{"formula": "In3BiSb4O12", "sg": "P1", "xc": "GGA-PBEsol", "cell volume (20 atoms) [Å³]": 360.1}
{"formula": "zinc-blende SiGe", "xc": "DFT-LDA", "cell volume [Å³]": 168.9, "number of formula units Z": 4}
{"formula": "alpha-SnS", "xc": "rev-vdW-DF2", "cell volume [Å³]": 197.0, "number of atoms in the cell": 8}
{"formula": "rock-salt SrS", "xc": "r²SCAN", "cell volume (8 atoms) [Å³]": 220.6}